Calculated properties

Task: estimate the r2SCAN+rVV10 result for PtSe2 (space group P6_3/mmc).
Answer: unit cell volume 126.1 Å³ and number of formula units Z 2

Task: estimate the DFT (r2SCAN) result for MgCdSi (space group P2/m).
Answer: unit cell volume (Z = 24) 1498 Å³

Task: estimate the Stillinger-Weber (force field) result for CdHg5Te6 (space group Pm).
Answer: conventional cell volume (12 atoms) 404.8 Å³ and volume per atom 33.73 Å³

Q: What does BLYP give for Nb2WMo (space group Fm-3m)?
A: The cell volume V is 281.6 Å³ and the number of atoms in the cell is 16.